First-principles data

Within r²SCAN+U, MgMoF5 (space group C2/c) is found to have a me* along c of 1.2 m₀ and an electron effective mass along b of 12 m₀.
Within r²SCAN+rVV10, BaBiS2F (space group #129) is found to have a conduction-band effective mass parallel to the ab plane of 0.15 m₀ and a me* along c of 38 m₀.
Within r²SCAN+rVV10, La3AsSe6 (space group #36) is found to have an electron effective mass along a of 0.80 m₀, an electron effective mass along b of 1.6 m₀ and a me* along c of 3.1 m₀.
Within r²SCAN+rVV10, KNa2YCl6 (space group #146) is found to have a conduction-band effective mass parallel to the ab plane of 10 m₀ and a me* along c of 15 m₀.
Within r²SCAN+U, CuMg30NiO32 (space group #123) is found to have a me* along c of 46 m₀.
Within r²SCAN+rVV10, C13H10N2O6 (space group P-1) is found to have an electron effective mass along a of 3.0 m₀ and an effective electron mass at 13° to the b* axis of 17 m₀.
Within r²SCAN+U, CrVO3 (space group #1) is found to have a me* at 3° from b of 13 m₀, an electron mass 4° off the [10−1] direction of 26 m₀ and an electron mass 20° off the [101] direction of 45 m₀.
Within r²SCAN+rVV10, C14H13N5OZn (space group P-1) is found to have an electron mass 10° off the [10−1] direction of 1.5 m₀, an effective electron mass at 13° to the b* axis of 3.5 m₀ and an effective mass of conduction electrons along a direction inclined 22° to the reciprocal lattice vector a* of 11 m₀.
Within DFT-r2SCAN, Na2BiScS4 (space group #10) is found to have an electron effective mass along b of 0.48 m₀, an electron effective mass along [101] of 1.4 m₀ and an electron mass 3° off the [10−1] direction of 16 m₀.
Within DFT-r2SCAN, Li4TiIrO6 (space group #5) is found to have an electron effective mass along b of 5.2 m₀, an electron mass 7° off the [101] direction of 5.7 m₀ and an electron mass 8° off the [10−1] direction of 6.7 m₀.
Li4PmTb3Te8 (space group #166) was studied in r²SCAN+rVV10, where its conduction-band effective mass parallel to the ab plane equals 0.38 m₀ and its me* along c equals 0.50 m₀.
zirconium tetrafluoride (ZrF4) (space group #14) was studied in DFT-r2SCAN, where its electron effective mass along b equals 2.2 m₀, its electron effective mass at 2° from the a axis equals 2.5 m₀ and its electron effective mass along a direction 2° from the reciprocal axis c* equals 5.6 m₀.